Calculations on a Mg2CdS2Se(010) slab [Cmc2_1] (t_film = 7.1 Å) with GGA-PBEsol yield a theoretical bandgap energy of 2.49 eV.
Calculations on NbF2Cl2 [P2/c] (4.5 GPa) with PBEsol+SOC yield a theoretical bandgap energy of 0.00 eV.
Calculations on TiHfNi [Fmmm] with HSE06 yield a theoretical bandgap energy of 0.00 eV.
Calculations on TaFeB3 [Cmcm] with r²SCAN yield a theoretical bandgap energy of 0.00 eV.